- hexagonal MnInO₃ [P6₃cm]: r²SCAN+U rigidity modulus 68.7 GPa, modulus of elasticity 183 GPa, Poisson's coefficient ν 0.33, density 6.24 g/cm^3, bulk modulus B 184 GPa, universal anisotropy index A^U 0.76